DFT results

When KAuS3 in C2/c is calculated with PET-OMat-S (machine-learned potential), the volume of the conventional unit cell is 582.1 Å³ and the number of atoms in the cell is 20.
We ran r²SCAN on ScCrFeSi2 in P4/nmm, #129 and found that its unit-cell volume (Z = 2) is 147.1 Å³.